{"compound": "Ba₄CaMn₂MoO₁₂", "space_group": "R3m", "method": "r2SCAN+U shifted to the HSE06 gap", "direct absorption edge (α = 1 μm⁻¹) [eV]": 3.45, "calculated onset–gap separation (E_onset − E_gap) [eV]": 0.11, "direct absorption edge (α = 10 μm⁻¹) [eV]": 3.91, "direct absorption coefficient at 589 nm [per μm]": 0.00, "ideal solar cell efficiency for a 0.5 μm thick absorber with direct absorption only [%]": 1.4}
{"compound": "colquiriite-type LiCaCrF₆", "method": "r2SCAN+U shifted to the HSE06 gap", "direct absorption edge (α = 1 μm⁻¹) [eV]": 6.14, "calculated onset–gap separation (E_onset − E_gap) [eV]": 0.09, "direct absorption edge (α = 10 μm⁻¹) [eV]": 8.54, "direct absorption coefficient at 589 nm [per μm]": 0.00, "ideal solar cell efficiency for a 0.5 μm thick absorber with direct absorption only [%]": 0.0}
{"compound": "Li₂SrPbCl₆", "space_group": "R3", "method": "r2SCAN shifted to the HSE06 gap + SOC", "direct absorption edge (α = 1 μm⁻¹) [eV]": 4.36, "calculated onset–gap separation (E_onset − E_gap) [eV]": 0.00, "direct absorption edge (α = 10 μm⁻¹) [eV]": 4.53, "direct absorption coefficient at 589 nm [per μm]": 0.00, "ideal solar cell efficiency for a 0.5 μm thick absorber with direct absorption only [%]": 0.0}
{"compound": "Ce(IO3)4", "space_group": "P42/n", "method": "r2SCAN+rVV10 shifted to the HSE06 gap", "direct absorption edge (α = 1 μm⁻¹) [eV]": 3.20, "calculated onset–gap separation (E_onset − E_gap) [eV]": 0.06, "direct absorption edge (α = 10 μm⁻¹) [eV]": 3.33, "direct absorption coefficient at 589 nm [per μm]": 0.00, "ideal solar cell efficiency for a 0.5 μm thick absorber with direct absorption only [%]": 2.8}
{"compound": "Ag3ScF6", "space_group": "P6322", "method": "r2SCAN shifted to the HSE06 gap", "direct absorption edge (α = 1 μm⁻¹) [eV]": 4.27, "calculated onset–gap separation (E_onset − E_gap) [eV]": 0.62, "direct absorption edge (α = 10 μm⁻¹) [eV]": 6.75, "direct absorption coefficient at 589 nm [per μm]": 0.00, "ideal solar cell efficiency for a 0.5 μm thick absorber with direct absorption only [%]": 0.1}
{"compound": "BiMg₂AlO₆", "space_group": "R3", "method": "r2SCAN shifted to the HSE06 gap", "direct absorption edge (α = 1 μm⁻¹) [eV]": 3.18, "calculated onset–gap separation (E_onset − E_gap) [eV]": 0.12, "direct absorption edge (α = 10 μm⁻¹) [eV]": 3.65, "direct absorption coefficient at 589 nm [per μm]": 0.00, "ideal solar cell efficiency for a 0.5 μm thick absorber with direct absorption only [%]": 2.8}
{"compound": "NaHgAsO4", "space_group": "Cmcm", "method": "r2SCAN shifted to the HSE06 gap", "direct absorption edge (α = 1 μm⁻¹) [eV]": 3.86, "calculated onset–gap separation (E_onset − E_gap) [eV]": 0.91, "direct absorption edge (α = 10 μm⁻¹) [eV]": 4.51, "direct absorption coefficient at 589 nm [per μm]": 0.00, "ideal solar cell efficiency for a 0.5 μm thick absorber with direct absorption only [%]": 0.3}
{"compound": "Cs2TlScBr6", "space_group": "R-3", "method": "r2SCAN+rVV10 shifted to the HSE06 gap", "direct absorption edge (α = 1 μm⁻¹) [eV]": 4.02, "calculated onset–gap separation (E_onset − E_gap) [eV]": 0.02, "direct absorption edge (α = 10 μm⁻¹) [eV]": 4.21, "direct absorption coefficient at 589 nm [per μm]": 0.00, "ideal solar cell efficiency for a 0.5 μm thick absorber with direct absorption only [%]": 0.0}